Calculated properties

Mg₂NiAu (#123) was studied in r2SCAN, where its interband part of Im ε(ω) at a photon energy of 0.5 eV equals 107, its interband part of Im ε(ω) at a photon energy of 0.75 eV equals 44, its interband part of Im ε(ω) at a photon energy of 1 eV equals 28, its interband part of Im ε(ω) at a photon energy of 1.25 eV equals 21, its interband part of Im ε(ω) at a photon energy of 1.5 eV equals 18 and its interband part of Im ε(ω) at a photon energy of 2 eV equals 16.